Simulation summary

TiTaIrNi5 [#25] by PET-OMat-S (machine-learned potential) => cell volume V (8 atoms) 100.4 Å³, volume per atom 12.55 Å³
La2MnO4 [I4/mmm] by MACE-MPA-0 (machine-learned potential) => cell volume V (Z = 2) 201.2 Å³